First-principles data

AuZr4P (101) surface (P4/mcc, tetragonal), 6.2 Å film
functional: DFT-PBE
vacuum work function: 2.93 eV

Pt2KB2H (001) surface (P4/mmm, tetragonal)
functional: DFT-r2SCAN
vacuum work function: 0.72 eV

ZrTi (100) surface (Pmmn, orthorhombic), 7.6 Å film
functional: DFT-PBEsol
vacuum work function: 3.24 eV

MoTi3Si2C6 (100) surface (C2, monoclinic), 14.5 Å film
functional: r²SCAN+D3(BJ)
vacuum work function: 3.85 eV

quaternary Heusler AlCoFeV (110) surface, 6.0 Å film
functional: DFT-r2SCAN
remark: doubtful
vacuum work function: 4.66 eV

AuTi, (110) thin film, about 7 Å thick, with Pd for the outermost Au
functional: DFT-PBEsol
vacuum work function: 4.06 eV

tetragonal hafnium dihydride (101) surface
functional: DFT-r2SCAN
vacuum work function: 3.67 eV

TlPtBa (111) surface (P4/nmm, tetragonal)
functional: DFT-r2SCAN
vacuum work function: 2.89 eV

face-centered cubic gold (111) surface, 14.1 Å film
functional: DFT-PBEsol
vacuum work function: 5.33 eV
expt.: work function 5.3 eV (single crystal, (111) face)

RhPtGe (Pnma), (010) surface
functional: DFT-r2SCAN
vacuum work function: 4.94 eV

Ti2Pd3 (Cmcm), (001) surface, 6.8 Å film
functional: DFT-PBE
remark: doubtful: the cells may differ in a second way, such as a distortion that only some of them made, so their differences needn't come from the stated change
vacuum work function: 4.02 eV

IrRu (101) surface (Pmma, orthorhombic)
functional: DFT-r2SCAN
vacuum work function: 4.65 eV